First-principles data

Cs3CoCl5 (I4/mcm) by r2SCAN+rVV10 (remark: the magnetic order is undecided) → total spin moment 3.00 μB/formula unit
ZnBeS2 (Pmc21) by r²SCAN → total magnetic moment 0.00 μB per formula unit
CuAlTeS (Cc) by HSE06+D3 → total magnetic moment 0.00 μB per formula unit
Re2FeCoB2 (Pmc21) by r²SCAN → total spin moment 0.00 μB per formula unit
In2PbMnCl6 (R-3) by HSE06 (remark: another spin order may be lower) → total magnetic moment per formula unit 5.0 μB
FeCoNi (I4mm) by PBE → total magnetic moment per formula unit 4.93 μB
NiGa2Sb3 (P3m1) by r2SCAN+rVV10 → total magnetic moment per formula unit 0.00 μB
RhAl2 (I4/mmm) by r²SCAN → magnetic moment per formula unit 0.00 μB
BiCdO2I (Cmcm) by HSE06 → total magnetic moment 0.00 μB per formula unit
CuAuO2 (P63/mmc) by r²SCAN → total magnetic moment per formula unit 1.7 μB
YFeAl2 (Cmcm) by r²SCAN → total magnetic moment 2.10 μB per formula unit
FeCo2 (P-3m1) by PBEsol → magnetic moment per formula unit 5.89 μB
InTi4N3 (P63/mmc) by r²SCAN → magnetic moment per formula unit 0.00 μB
MgZrO3 (R3c) by r2SCANh → net moment 0.00 μB/formula unit
Pd2VGa (I4/mmm) by r²SCAN → total spin moment per formula unit 0.00 μB
α-NaSbS2 by vdW-DF-cx → total spin moment 0.00 μB/formula unit
CoRuPS (Pmn21) by r²SCAN → net moment per formula unit 0.00 μB
CaAu (Cmcm) by r2SCAN+rVV10 → net magnetic moment 0.00 μB/formula unit
K2CoF6 (Fm-3m) by PBEsol → total magnetic moment per formula unit 1.00 μB
InTaO (Pmma) by r²SCAN → total spin moment 0.00 μB/formula unit
D03 Fe3Ga by PBEsol (remark: doubtful) → total magnetic moment per formula unit 5.88 μB
Ca2FeO3Br (P4/nmm) by PBEsol+SOC (remark: not the ground state) → net moment 4.24 μB/formula unit
skutterudite Rh2Ge3Se3 by r2SCAN+rVV10 → magnetic moment 0.00 μB/formula unit
Zn2BeO3 (Cmc21) by r2SCANh → total magnetic moment per formula unit 0.00 μB
Zr2TaC2H2 (R-3m) by PBE → total magnetization 0.00 μB per formula unit
monoclinic LuNiO3 by r2SCAN+U → net magnetic moment 1.0 μB/formula unit
Cr5Ir (P4/mmm) by SCAN+rVV10 (remark: doubtful) → total spin moment per formula unit 2.83 μB
NaSr3Be3(BO3)3F4 (R3m) by HSEsol → net magnetic moment 0.00 μB per formula unit
C32H32ClN4O4Ru2 (I-4) by r2SCAN+rVV10 → total magnetization 0.00 μB per formula unit
BaSr3W4O4N8 (P1) by r2SCANh → net moment per formula unit 0.00 μB
HfCoNiSi2 (I-4m2) by RPBE (remark: other calculations of this phase find no net moment) → total magnetic moment 0.68 μB/formula unit
beta-GeSe2 by r2SCAN+rVV10 → magnetic moment per formula unit 0.00 μB